Calculated properties

orthorhombic ScAl2N3 in Cmc21, #36
functional: DFT-HSE06
net moment: 0.00 μB/formula unit